Calculated properties

Crystal	System	Theory	Electronic density of states near the Fermi level (within about 0.2 eV) [states/eV per atom]	Energy relative to the unstrained structure [meV atom⁻¹]	Axial stress under uniaxial loading (tensile positive) [GPa]
A15 Mo3Ir	+1% [111] uniaxial strain	HSE06	0.820	1.196	2.489